r2SCAN with the coupling to phonons predicts that Zr3AlN (Cmcm) has a linear specific heat coefficient γ$_{el}$ (r2SCAN, incl. any SOC correction) of 8.50 mJ/(mol K²).

Vashishta (force field) predicts that ZB InP (ε_[110] = +0.8%, uniaxial) has an E$_{strained}$ − E$_{unstrained}$ of 0.418 meV atom⁻¹ and a uniaxial stress (tension positive) of 0.660 GPa.